Computed values

## Er2NiSn6 (Cmmm), 119Sn Mössbauer spectrum
DFT-r2SCAN results
mean IS (vs. CaSnO3 or SnO2): 2.06 mm/s

## Mg2Au4InSn (R-3m)
DFT-r2SCAN results
per-atom electron population of the occupied Au(5d) states: 9.7
centroid of the occupied Au 5d PDOS (E_F = 0): -5.17 eV
per-atom electron population of the occupied In(5s) states: 1.4
centroid of the occupied In 5s PDOS (E_F = 0): -6.32 eV
per-atom electron population of the occupied In(5p) states: 2.8
centroid of the occupied In 5p PDOS (E_F = 0): -4.01 eV

## Pd4 Sb1 (Cmmm, no. 65)
DFT-r2SCAN results
color coordinate L*: 80
colour parameter a*: 0.00
CIELAB b*: 3
CIE 1976 a,b chroma: 3

## As1 Te1 Y1 (Pnma, no. 62), T/K = 300
r2SCAN+rVV10 results
κ_L: 5.6 W/m-K
lattice contribution to thermal conductivity in the isotopically pure limit: 5.7 W/m-K
lattice thermal conductivity κ_L for 100 nm grains: 3.9 W/m-K
lattice thermal diffusivity α_L: 3.5 mm²/s
constant-volume heat capacity: 1.59 MJ/(m³ K)
heat-capacity-weighted anharmonic linewidth (% of frequency): 0.74

## NaBa4Sb3O12 (Im-3m)
DFT-r2SCAN results
per-atom electron population of the occupied Ba(5p) states: 5.9
barium 5p band centre (filled states only, valence band top at zero): -10.31 eV
per-atom electron population of the occupied Sb(5s) states: 0.7
antimony 5s band centre (filled states only, valence band top at zero): -7.65 eV
per-atom electron population of the occupied Sb(5p) states: 1.1
antimony 5p band centre (filled states only, valence band top at zero): -4.36 eV

## Ag2 Al1 In1 Pd2 Zr2 (P-4m2, no. 115), neutral Al_Zr center (14-fold site), 32-atom simulation cell, with respect to the elemental phases
DFT-HSE06 results
remark: doubtful: it includes the strain energy of another functional's geometry
E_f: 1.24 eV

## Bi1 La1 O3 (R-3, no. 148), p-type carriers
r2SCAN + spin-orbit coupling results
S (600 K, doping 1e+18 cm⁻³): 746 μV K⁻¹
S (600 K, doping 1e+19 cm⁻³): 547 μV K⁻¹
S (600 K, doping 1e+20 cm⁻³): 350 μV K⁻¹
S (600 K, doping 1e+21 cm⁻³): 161 μV K⁻¹

## Ba7 Br2 H12 (P-6, no. 174)
DFT-r2SCAN results
energy above the ground-state hull: 0.0 meV/atom
cohesive energy (E_coh): 3.08 eV per atom
density: 4.40 g/cm^3

## Cl6 In2 Li1 Ti1 (P-1, no. 2)
r2SCAN+U results
lithium electric field gradient (V_zz): -0.029 ×10²¹ V/m²
EFG asymmetry parameter η at the Li site: 0.52
size of the Li NMR quadrupolar coupling C_Q: 0.028 MHz
Li NQR frequency ν_NQR (highest line): 0.015 MHz
indium electric field gradient (V_zz): 1.32 ×10²¹ V/m²
EFG asymmetry parameter η at the In site: 0.68

## Eu1 Ga1 Sn1 (P6_3/mmc, no. 194)
DFT-r2SCAN results
σ_abs/V for a small spherical nanoparticle in water at λ = 400–700 nm: 12 μm²/μm³
σ_abs/V for a small spherical nanoparticle in water at λ = 700–1350 nm: 3.0 μm²/μm³

## As1 Co3 Mg2 (R-3m, no. 166)
DFT-PBEsol results
electronic density of states near the Fermi level (within about 0.2 eV): 0.849 states/eV per atom
spin polarization ratio near the Fermi energy: -53.84 %
G_VRH: 73.98 GPa
aggregate Young's modulus Y (VRH): 189.2 GPa
C11: 238.9 GPa
C12: 90.23 GPa

## As2 Pd1 (C2/c, no. 15), T/K = 300
DFT-r2SCAN results
median v_g of heat-carrying phonons along the κ_max direction: 2.0 km s⁻¹
κ-weighted median phonon lifetime for transport along the most conductive direction: 39 ps

## Ag1 Ba1 Sb1 Se3 (P2_1/m, no. 11)
r2SCAN+rVV10 results
energy above the ground-state hull: 39 meV/atom
cohesive energy (E_coh): 3.66 eV per atom
density: 6.05 g/cm^3
DFT+SOC formation energy: -0.942 eV per atom

## Dy1 K1 Te2 (R-3m, no. 166)
DFT-PBEsol results
C12: 15.84 GPa
C13: 19.40 GPa
C33: 45.05 GPa
C44: 19.50 GPa
maximum atom-resolved spin moment: 4.752 Bohr magnetons
ν_VRH: 0.268

## Al1 Fe3 Ni6 (P2_1/m, no. 11)
DFT-r2SCAN results
local magnetic moment on Al: -0.03 Bohr magnetons

## MgZn2N2 (P-3m1)
r2SCAN + spin-orbit coupling results
remark: The undoped crystal's own electrons and holes change the coefficient by 10 μV/K or more up to 10¹⁸ per cm³ at 600 K and up to 10¹⁹ at 900 K, and the second set's often at heavier doping and lower temperature too. Those values, of which some even have their sign reversed, hang on the gap, and on giving electrons and holes the same relaxation time. r2SCAN usually makes a gap too narrow. HSE06 gives these bands a gap of 1.45 eV
Seebeck coefficient S of the undoped material at 600 K: -442 μV K⁻¹
Seebeck coefficient S of the undoped material at 900 K: -287 μV K⁻¹

## Al3 Be12 Mg11 P47 Si23 (P1, no. 1)
LAK results
calculated VBM–CBM gap: 1.28 eV

## C5H5CdCl3N4 (P2_1/c, no. 14)
r2SCAN+rVV10 results
E_f: -0.30 eV per atom

## Cs1 F20 In3 N1 O2 Sc3 (P-1, no. 2)
DFT-r2SCAN results
modulus of rigidity (G): 20 GPa
Young's modulus E: 48 GPa

## Fm-3m LaSb(100) on P21/c HfO2(11-1)
r2SCAN+rVV10 with HSE06 band edges results
remark: this method failed a lab check: a barrier's change between two metals on one substrate
electron injection barrier: 1.66 eV
hole injection barrier: 4.01 eV

## ScNbCoRu (F-43m)
r2SCAN + spin-orbit coupling results
Sc orbital moment for magnetization along the a axis: -0.005 Bohr magnetons
Co orbital moment for magnetization along the a axis: 0.047 Bohr magnetons

## Se1 Zn1 (P4_2/mnm, no. 136)
DFT-r2SCAN results
static dielectric constant ε_0: 9.0
experimental value: Se1 Zn1 (F-43m): static permittivity 9.2 (300 K)

## Br3 I1 Tl1 (P-1, no. 2)
r2SCAN+rVV10 results
thallium electric field gradient (V_zz): 5.58 ×10²¹ V/m²
EFG asymmetry parameter η at the Tl site: 0.87
iodine electric field gradient (V_zz): -129 ×10²¹ V/m²
EFG asymmetry parameter η at the I site: 0.59
size of the I NMR quadrupolar coupling C_Q: 2153 MHz
I NQR frequency ν_NQR (highest line): 610 MHz

## Ag1 Fe1 S2 (I-42d, no. 122)
DFT-r2SCAN results
average on-site force constant of Ag: 47 N/m
average on-site force constant of Fe: 173 N/m
average on-site force constant of S: 132 N/m

## C8H9NO5S (P-1, no. 2)
r2SCAN+rVV10 results
modulus of rigidity (G): 6.4 GPa
Young's modulus E: 16.7 GPa
negative ratio of transverse to axial strain: 0.32
density: 1.70 g/cm^3
bulk modulus −V(∂P/∂V): 14.2 GPa
universal anisotropy: 4.4

## C2 Nb6 P3 Sn1 (P-6m2, no. 187)
DFT-r2SCAN results
E_f: -0.84 eV per atom

## Ag2FeF6 (P42/mnm)
r2SCAN+U results
average QTAIM charge of Ag: 1.08 e
average QTAIM charge of Fe: 2.14 e
average QTAIM charge of F: -0.72 e

## Ge2 Hf1 O8 Ti1 (Cmmm, no. 65)
DFT-r2SCAN results
E_f: -2.70 eV per atom

## Bi2 O3 (P6_3mc, no. 186)
r2SCAN + spin-orbit coupling results
Seebeck coefficient S_a of the undoped material at 900 K: -910 μV K⁻¹
thermopower S (undoped, c direction, 900 K): 68 μV K⁻¹

## Ba1 Cu1 Se1 Te2 Y1 (Cmcm, no. 63)
r2SCAN+rVV10 and r2SCAN results
Frohlich constant for electrons: 1.03
polaron binding energy for electrons: 22 meV
electron polaron mass: 0.56 mₑ
Frohlich coupling strength for holes: 1.04
stabilisation energy of the hole polaron: 22 meV
m* (hole polaron): 0.51 mₑ

## Y5SiTe4 (I4/m)
r2SCAN+rVV10 results
E_f: -1.51 eV per atom

## Fe2RuTe6 (P-31m)
DFT-PBEsol results
density: 8.50 g/cm^3
formation energy with respect to competing phases: 41 meV/atom